| Formula | Symmetry | Theory | Occupation n_2p per N atom | Mean energy of the filled nitrogen 2p states measured from the Fermi level [eV] |
|---|---|---|---|---|
| CaLaRh2N2 | P-4m2 | r²SCAN | 4.1 | -4.54 |